{"compound": "Cr₂Mo", "space_group": "Fd3̄m", "method": "r2SCAN+rVV10", "net magnetic moment [μB/atom]": 0.00}
{"compound": "Ni₄PtFe₃", "space_group": "Pmmm", "method": "DFT (PBEsol)", "net magnetic moment [μB/atom]": 1.36}
{"compound": "La3FeC4", "space_group": "C2/m", "method": "r2SCAN meta-GGA", "net magnetic moment [μB/atom]": 0.00}
{"compound": "CoRh₂Mo", "space_group": "Pmm2", "method": "HSE06 hybrid DFT", "net magnetic moment [μB/atom]": 0.37}